r²SCAN+rVV10 run on hexagonal CdS(11-20) covered by TaO2(110), lattice match 2 (remark: this method failed a lab check: work of separation) finished: work of separation = 0.731 J/m²
r²SCAN+rVV10 run on Mo(100) covered by TiSi2(010) [Cmcm] finished: work of separation = 4.73 J/m², minimum interfacial distance = 2.43 angstrom, contact potential = 0.333 eV
DFT-r2SCAN run on scandium cobalt antimonide (ScCo4Sb2) [P42/mnm] finished: EFG Vzz (Sc) = 2.07 ×10²¹ V/m², η of the EFG at Sc = 0.40, abs(CQ) for Sc = 11.0 MHz, highest-frequency Sc NQR line = 2.32 MHz, EFG Vzz (Co) = -2.41 ×10²¹ V/m², η of the EFG at Co = 0.70
DFT-r2SCAN run on silver bismuth titanium sulfide (Ag3Bi3TiS8) [R-3m] finished: hole effective mass mh* in the (001) plane = 0.20 m0, hole eff. mass (c direction) = 0.55 m0
DFT-r2SCAN run on intermetallic Sr2AuAl7 [P4mm], Sr(i)^{0}, 40-atom cell finished: largest host-atom relaxation distance = 1.465 angstrom
DFT-r2SCAN run on intermetallic Hf4AuZn [Cmmm] finished: mass per unit volume = 13.54 g/cm^3, average nearest-neighbor distance = 2.937 angstrom, unit-cell parameter a = 4.547 angstrom, b-axis length = 11.57 angstrom, length of lattice vector c = 4.551 angstrom, mean bond length between the Au site and its 12 nearest neighbours = 3.031 angstrom
strained cells' levels (r²SCAN, without spin-orbit coupling) run on CsGaS2-mC16 finished: electron DP constant = 0.5 eV
DFT-r2SCAN run on intermetallic ZrNiAuAl [P-6m2] finished: basal-plane ρe-ph at 300 K = 30.18 μΩ·cm, phonon-limited resistivity along the c axis at 300 K = 95.47 μΩ·cm, λe-ph = 0.319, mean free path of electrons at 300 K = 6.203 nm